{"formula": "InSb2Te4", "sg": "Cmcm", "xc": "r2SCAN+rVV10", "principal EFG component V_zz at the In site [×10²¹ V/m²]": 13.1, "asymmetry parameter of the electric field gradient at In": 0.11, "absolute value of the nuclear quadrupole coupling constant of indium [MHz]": 244, "frequency of the uppermost In NQR line [MHz]": 40.6, "principal EFG component V_zz at the Sb site [×10²¹ V/m²]": 4.70, "asymmetry parameter of the electric field gradient at Sb": 0.12}
{"formula": "Tl2Pb2US6", "sg": "C2/m", "xc": "r2SCAN+rVV10", "principal EFG component V_zz at the Tl site [×10²¹ V/m²]": -5.09, "asymmetry parameter of the electric field gradient at Tl": 0.44, "principal EFG component V_zz at the Pb site [×10²¹ V/m²]": 2.89, "asymmetry parameter of the electric field gradient at Pb": 0.58, "principal EFG component V_zz at the U site [×10²¹ V/m²]": 6.97, "asymmetry parameter of the electric field gradient at U": 0.41}